Computed values

FeMn₂Ge (#123) was studied in r²SCAN, by a search for non-collinear orders, where its net magnetisation with non-collinear spins allowed equals 4.77 μB per formula unit.